Calculated properties

DFT (PBEsol) run on K4CdBi2 in R-3m finished: computed maximum gap around the Fermi energy = 0.392 eV, computed E_gap (HOMO-LUMO) = 0.392 eV
DFT (r2SCAN) run on Ba2AgAu in Amm2 finished: electronic density of states at the Fermi level N(E_F) = 0.73 per eV per atom
BEEF-vdW run on PtTeSe in P2/m finished: mean atomic volume = 25 A^3/atom
DFT (PBEsol) run on Pb3CdTe4 in R-3m, (0001)-plane biaxial strain: -1.2% finished: mean atomic volume = 31 A^3/atom
r2SCAN+rVV10 run on YB4(100) [P4/mbm] on Ir(111) [Fm-3m] finished: work of interfacial separation = 3.50 J/m2, closest atomic contact across the interface = 2.20 Å, contact potential difference Φ(film) − Φ(substrate) = -1.87 eV
r2SCAN+rVV10 run on Ni2SbTe2 in P63/mmc finished: enthalpy of formation = -0.3 eV per atom
r2SCAN+rVV10 run on P-31m Ta2N(0001) on Fd-3m PrMg2(111) finished: work of interfacial separation = 2.80 J/m2, closest atomic contact across the interface = 2.12 Å, contact potential difference Φ(film) − Φ(substrate) = 0.96 eV
MACE-MPA-0 (machine-learned potential) run on ordered Sn0.1Ge0.3Si0.6 in R3m, (0001)-plane biaxial strain: +2.4% finished: softest optical mode frequency at q = 0 (negative if unstable) = 51.42 cm^-1
Stillinger-Weber (force field) run on Hg4SSeTe2 in I-4, +2.4% biaxial strain in the (100) plane finished: mean atomic volume = 30 A^3/atom
DFT (r2SCAN) run on CaPd5Ge2 in Immm finished: computed band-gap energy = 0.0 eV
hybrid DFT (HSE06) run on melt-quenched amorphous Si0.69Y0.31OxNy (N/(N+O) = 0.29) (remark: a learned potential made the glass) finished: computed energy gap including band tails = 4.666 eV
DFT (r2SCAN) run on BaNiO3 in P63mc, +1% biaxial strain in the (10-10) plane (remark: doubtful) finished: E_strained − E_unstrained = 1.554 meV per atom, average in-plane stress (tensile positive) = 2.151 GPa
hybrid DFT (HSE06) run on MgLaZn2In in I-4m2 finished: mean density of states in a window of roughly ±0.2 eV centred on E_F = 0.465 states/eV per atom
DFT (PBE) run on defect chalcopyrite ZnGa2Se4 finished: mean atomic volume = 25 A^3/atom
hybrid DFT (HSE06) run on AgCuHgSiSe4 in I-4, Sr on Ag's site (remark: further charges may be stable) finished: ε(0/+) − E_v = 0.85 eV, E_c − ε(0/+) = 0.00 eV
DFT (r2SCAN) run on ThCr2Si2-type LaPd2As2 finished: 450 nm reflectance = 47 %, 550 nm reflectance = 50 %, 633 nm reflectance = 48 %, 650 nm reflectance = 49 %
DFT (r2SCAN) run on hexagonal LiCdBO3 finished: m_e* (DOS) = 0.49 m0, CB effective density of states at 300 K = 8.7e+18 cm^-3, ΔE to next CB = 2.14 eV, m_h* = 2.2 m0, valence band DOS mass = 2.1 m0, effective DOS N_v (T = 300 K) = 7.7e+19 cm^-3
r2SCAN + spin-orbit coupling run on RbCuC2 in P42/mmc, mobile electrons finished: highest power factor normalised by the relaxation time at 300 K with a Seebeck coefficient of magnitude no less than 100 microvolts per K = 12 ×10¹⁰ W/(m K² s)
r2SCAN + spin-orbit coupling run on Fe6GaB2 in Immm finished: μ₀M_spin = 1.79 T
DFT (r2SCAN) run on Ba2Zn(PO4)2 in C2/m finished: K/μ = 2.87, longitudinal sound velocity v_L = 4.83 km/s, shear sound velocity = 2.36 km/s, average elastic wave velocity v_m = 2.65 km/s, Debye temp. = 312 K, κ_min = 0.83 W m⁻¹ K⁻¹
PBE0 run on cubic In2O3, gallium atom occupying an indium lattice site neighboring a titanium atom occupying an indium lattice site finished: ε(+/2+) − E_v = 0.75 eV
DFT (r2SCAN) run on CaZn7O8 in P3m1 finished: compression modulus = 136 GPa
rev-vdW-DF2 run on CaS2 in Pa-3 finished: polycrystalline shear wave velocity = 2.620 km/s, Debye temperature Θ_D from the average sound velocity = 303.8 K
DFT (r2SCAN) run on MoFe2Pt in I-4m2 finished: enthalpy of formation = 0.0 eV per atom